Crystal & Space group & Method & Result \\
\hline
Ba$_{3}$LaHf$_{2}$O$_{9}$ & P$\bar{3}$m1 & r2SCAN & Curie transition temperature 73 K; MFA critical temperature T$_{c}$ 95 K; Curie–Weiss temperature 95 K; magnon bandwidth 627 meV \\
Fe$_{5}$Co & Cmmm & r2SCAN & formation enthalpy -0.09 eV/atom \\